Q: What does r²SCAN+DMFT at 600 K, paramagnetic, with an assumed rate for phonons give for IrMo2O6 (P42/mnm) (double counting: following, bands: r2scan, kelvin: 600) (remark: with mostly assumed scattering)?
A: The electrical resistivity ρ of the paramagnetic phase at 600 K from DMFT is 139 uOhm cm and the thermopower S (DMFT, PM phase, 600 K) is -16 μV/K.